DFT results

Sr3WO6 (space group #148)
functional: r2SCANh
theoretical least direct gap: 4.55 eV
density: 5.66 g/cm³
energy above competing phases: 23 meV/atom

NaTm(CO3)2 (space group #15)
functional: HSE06 hybrid DFT
remark: 4f levels left out
theoretical least direct gap: 6.19 eV

C13H13NO5 (space group #7)
functional: r2SCAN+rVV10
theoretical least direct gap: 2.99 eV

Pd(BF4)F (space group P4/n)
functional: GW (G₀W₀@r2SCAN)
theoretical least direct gap: 4.06 eV
quasiparticle weight at valence top: 0.72
quasiparticle weight at conduction bottom: 0.67